Simulation summary

DFT (PBEsol) run on SrCaAg (C2/m), (110) surface, 12.1 Å film finished: work function φ = 2.57 eV
r2SCAN meta-GGA run on tetragonal Mo3Si4 (I4/mmm), (001) surface finished: work function φ = 4.06 eV
r2SCAN meta-GGA run on tetragonal UNi2Ge2 (I4/mmm), (101) surface, terminated by U over Ni finished: work function φ = 2.47 eV
r2SCAN meta-GGA run on alpha-Sr2GeN2, (100) surface, terminated by Ge over N finished: work function φ = 3.05 eV
r2SCAN+rVV10 run on rhombohedral CoNi2Al4 (R-3m), (0001) surface, 12.9 Å film finished: work function φ = 4.41 eV
r2SCAN meta-GGA run on tetragonal Sr5Ag2Zn (I4/mcm), (001) surface, terminated by half a layer of Zn over 2 Sr finished: work function φ = 2.91 eV
vdW-DF-C09 run on Nb2PdAl3 (P63/mmc), (10-10) surface, 9.0 Å film finished: work function φ = 3.86 eV
r2SCAN meta-GGA run on rhombohedral Tc3N2 (R-3m), (01-15) surface finished: work function φ = 4.79 eV
r2SCAN+rVV10 run on tetragonal Ca11Bi10 (I4/mmm), (001) surface, terminated by Ca4Bi8 over 4 Ca finished: work function φ = 4.21 eV
r2SCAN meta-GGA run on cubic V3Sn (Pm-3n), (111) surface, terminated by half a layer of V over Sn finished: work function φ = 4.08 eV
DFT (PBEsol) run on IrAl3 (P63/mmc), (0001) surface, 15.5 Å film finished: work function φ = 3.73 eV
r2SCAN meta-GGA run on orthorhombic YNi4Ru (Cmmm), (201) surface finished: work function φ = 4.09 eV